orthorhombic Zr2CoRuNi2Si4 (No. 21) by DFT-PBE => unit cell volume 284.1 Å³, number of formula units Z 2, volume per atom 14.20 Å³
monoclinic ZrS2 (No. 14) by PET-OMAD-S (machine-learned potential) => unit cell volume 237.7 Å³, number of atoms in the cell 12
rhombohedral LaTh3C2N2 (No. 166) by DFT-r2SCAN => volume of the unit cell (hexagonal axes, Z = 3) 449.5 Å³, volume per atom 18.73 Å³
trigonal TaWFe4 (No. 164) by EAM (force field) => cell volume V (Z = 2) 155.0 Å³
LiAlCu6 (P4/mmm) by DFT-PBEsol => unit cell volume (8 atoms) 94.05 Å³, volume per atom 11.76 Å³
skutterudite CoSb3 by DFT-r2SCAN => unit cell volume (Z = 8) 742.7 Å³, volume per atom 23.21 Å³
tetragonal LaMgSn2 (No. 121) by DFT-r2SCAN => volume of the unit cell (Z = 8) 879.0 Å³
CaMgO2 (P4/nmm) by SevenNet-l3i5 (machine-learned potential) => volume of the conventional unit cell 105.4 Å³, number of atoms in the cell 8
cubic BaCaRuGaO6 (No. 216) by DFT-r2SCAN (remark: not the ground state) => conventional cell volume 483.1 Å³, number of formula units Z 4
orthorhombic Ag3Hg (No. 38) by DFT-r2SCAN => unit cell volume (Z = 6) 439.2 Å³, volume per atom 18.30 Å³
Mn4FeSb4As (C2/c) by DFT-r2SCAN => unit cell volume (Z = 4) 810.8 Å³
orthorhombic Pb(OH)2 (No. 41) by r2SCAN+rVV10 => unit cell volume 276.2 Å³, number of atoms in the cell 20, volume per atom 13.81 Å³
orthorhombic PdCu5Au6 (No. 71) by DFT-r2SCAN => conventional cell volume (Z = 2) 355.9 Å³
Na3Tl3PdBr8 (C2/m) by r2SCAN+rVV10 => unit cell volume (Z = 2) 924.0 Å³
hexagonal La2O3 (No. 164) by DFT-PBEsol => unit cell volume 79.70 Å³, number of formula units Z 1, volume per atom 15.94 Å³
tetragonal Sr2MgAg (No. 99) by r2SCAN+SOC => unit cell volume (4 atoms) 134.6 Å³, volume per atom 33.65 Å³
tetragonal W5Si9P (No. 107) by DFT-r2SCAN => volume of the unit cell (Z = 2) 402.3 Å³
monoclinic Zn4TeSSe2 (No. 8) by DFT-r2SCAN => unit cell volume (32 atoms) 745.3 Å³, volume per atom 23.29 Å³
monoclinic CuPO4 (No. 15) by vdW-DF3-opt2 => cell volume (24 atoms) 296.6 Å³
tetragonal TiRuPdGa (No. 119) by DFT (LDA) => cell volume V (8 atoms) 110.6 Å³
hexagonal SnTa4O11 (No. 182) by DFT-r2SCAN => conventional cell volume (Z = 2) 418.6 Å³
TaAsO4 (Pc) by DFT-r2SCAN => volume of the conventional unit cell 155.0 Å³, number of formula units Z 2
rhombohedral DyMn16Ir12 (No. 160) by DFT-PBE => unit cell volume (hexagonal axes, Z = 3) 1278 Å³, volume per atom 14.69 Å³
zincblende BP by DFT-r2SCAN => unit cell volume 93.08 Å³, number of formula units Z 4